SnReS4 (P2/m)
functional: rev-vdW-DF2
unit-cell volume (Z = 1): 120.4 Å³
volume per atom: 20.07 Å³

Cu3Au-type Ni₃In
functional: HSEsol
remark: doubtful
volume of the unit cell: 49.84 Å³
number of formula units Z: 1